rock-salt InAs (Fm-3m) / DFT (PBEsol) / unit cell volume: 180.7 Å³ / number of atoms in the cell: 8
RbCu2I3 (Cmcm, No. 63) / r2SCAN+rVV10 / unit cell volume: 801.1 Å³ / number of formula units Z: 4
Rb6Te2SeS (P3) / r2SCAN+SOC / unit cell volume: 416.9 Å³ / number of formula units Z: 1 / volume per atom: 41.69 Å³
rock-salt sodium bromide / PBEsol, at 300 K with vibrations, on the crystal relaxed again in that / unit cell volume (Z = 4): 216.6 Å³
Ga3PAsBi (Imm2, No. 44) / DFT-LDA / unit cell volume (12 atoms): 286.1 Å³
La5IrS4 (I4/mmm, No. 139) / DFT (r2SCAN) / unit cell volume: 517.4 Å³ / number of atoms in the cell: 20
Cu2ZnGeTe4 (Aem2) / DFT (r2SCAN) / unit cell volume (Z = 4): 877.6 Å³
AsPN2F4 (Cm, No. 8) / PET-MAD-S 1.6+D3(BJ) (machine-learned potential) / unit cell volume (16 atoms): 223.4 Å³